First-principles data

Compound	Space group	Functional	Result
elpasolite Cs2LiLaBr6	Fm-3m	r2SCAN+rVV10	volume of the conventional unit cell (40 atoms) 1402 Å³
hexagonal WSi2	P6_222	LDA	volume of the conventional unit cell (9 atoms) 118.7 Å³
Ga2ZnGeO6	R3	PBEsol	volume of the conventional unit cell (hexagonal axes) 293.5 Å³; number of formula units Z 3
Cs6TeSF2	Fm-3m	PBEsol	volume of the conventional unit cell 1450 Å³; number of formula units Z 4